Task: estimate the optB88-vdW result for LaTlSeTe in R3m.
Answer: conventional cell volume (hexagonal axes, Z = 3) 421.4 Å³ and volume per atom 35.11 Å³

Task: estimate the MACE-MPA-0 (machine-learned potential) result for Sr2TiSnO6 in Amm2.
Answer: conventional cell volume 263.4 Å³ and number of formula units Z 2

Task: estimate the PET-MAD-S 1.6 (machine-learned potential) result for Y3TlP4 in Pm-3m.
Answer: conventional cell volume (Z = 1) 186.1 Å³

Task: estimate the DFT-HSE06 result for Zn2In3VO9 in Cmcm.
Answer: conventional cell volume 707.4 Å³ and number of atoms in the cell 60

Q: What does vdW-DF3-opt2 give for Zr4RhIn in P4/mmm?
A: The conventional cell volume is 124.6 Å³ and the number of atoms in the cell is 6.

Task: estimate the vdW-DF2 result for PdNi8 in I4/mmm.
Answer: conventional cell volume (Z = 2) 223.4 Å³

Q: What does DFT (LDA) give for HgCdTe2 in I-42d?
A: The conventional cell volume is 535.7 Å³ and the number of formula units Z is 4.

Task: estimate the DFT-r2SCAN result for KBa2VO5 in I4/mcm.
Answer: conventional cell volume (Z = 4) 633.6 Å³